Within hybrid DFT (HSE06), an interstitial H atom in Pt<sub>2</sub>Ba<sub>5</sub>O<sub>9</sub> (space group P321) (remark: further charges may be stable) is found to have a transition level above valence band (+1/-1) of 2.03 eV and a transition level below conduction band (+1/-1) of 1.64 eV.
amorphous gallium-antimony-tellurium-selenium (7 at.% Ga, 9 at.% Sb, 25.2 at.% Te and 58.8 at.% Se) was studied in a learned potential, where its density equals 4.971 g/cm³ and its number density equals 31.701 atoms/nm³.
Ruddlesden–Popper Ti<sub>3</sub>Ag<sub>2</sub>La<sub>2</sub>O<sub>10</sub> was studied in r2SCAN shifted to the HSE06 gap, where its onset of direct absorption at 1 per μm equals 4.09 eV, its calculated onset above band gap equals 0.74 eV, its onset of direct absorption at 10 per μm equals 4.55 eV, its direct absorption at 589 nm equals 0.00 per μm and its efficiency of an ideal solar cell 0.5 μm thick by direct absorption equals 0.0 %.
V<sub>2</sub>NiTe<sub>6</sub> (space group C2/m) was studied in r2SCAN+rVV10, where its net moment equals 0.00 μB per atom.